Computed values

compound & space group & case & method & calculated E$_{g}$^dir [eV] \\
\hline
C$_{3}$H$_{6}$N$_{8}$ & P$\bar{1}$ & +2% biaxial strain in the (001) plane & PBEsol+D3(BJ) & 4.062 \\
Al2 Hf1 Mg1 O6 & R3 & - & GGA-PBEsol & 5.125 \\